First-principles data

| Crystal | Symmetry | Functional | Result |
|---|---|---|---|
| Mn$_5$Ir intermetallic | Amm2, orthorhombic | r²SCAN | unit cell volume 170.4 Å³; number of atoms in the cell 12 |
| KSbCl6 | C2/c | r2SCAN+rVV10 | unit cell volume (32 atoms) 850.2 Å³ |
| A15 Mo3Pt | Pm-3n | GGA-PBEsol | cell volume V (8 atoms) 121.5 Å³ |
| gadolinium titanium tantalum oxide (GdTiTaO$_6$) | Pna2$_1$, orthorhombic | r2SCAN+U | cell volume V (Z = 4) 429.5 Å³ |
| Sr$_8$N$_4$Se | F-43m, cubic | HSE | conventional cell volume (52 atoms) 1470 Å³ |
| strontium calcium gold phosphide (SrCaAuP) | F-43m, cubic | PET-OMAD-S (machine-learned potential) | volume of the unit cell (16 atoms) 378.1 Å³ |
| scandium gallium aluminum antimonide (ScGaAl$_2$Sb$_4$) | P4/mmm, tetragonal | SevenNet-0 (machine-learned potential) | volume of the unit cell (8 atoms) 196.5 Å³; volume per atom 24.56 Å³ |
| Ge$_2$Nb$_9$S$_6$ | P-62m, hexagonal | GGA-PBEsol | unit-cell volume 307.5 Å³; number of formula units Z 1 |
| InTaO4 | C2 | GGA-PBEsol | volume of the conventional unit cell 581.6 Å³; number of formula units Z 8 |
| Li$_2$Zn$_3$Ge$_6$O$_{16}$ | P2$_1$, monoclinic | r²SCAN | unit cell volume (Z = 2) 551.9 Å³ |
| La2NiO4 | I4/mmm | CHGNet 0.3.0 (machine-learned potential) | cell volume V 203.2 Å³; number of formula units Z 2 |
| Pt$_5$Ga intermetallic | Cmmm, orthorhombic | HSE12s | unit cell volume (Z = 2) 178.4 Å³; volume per atom 14.87 Å³ |
| Ba$_2$Cl$_3$Br | P-3m1, trigonal | r²SCAN | cell volume V (6 atoms) 179.4 Å³ |
| platinum sulfide (PtS$_2$) | Pa-3, cubic | r²SCAN | volume of the unit cell (12 atoms) 201.9 Å³ |
| tin bismuth arsenide (Sn$_4$BiAs$_2$) | P1, triclinic | PET-OMat-S (machine-learned potential) | unit-cell volume (14 atoms) 443.9 Å³ |
| pyrargyrite Ag$_3$SbS$_3$ | R3c, rhombohedral | r2SCAN+rVV10 | conventional cell volume (hexagonal axes) 920.2 Å³; number of formula units Z 6 |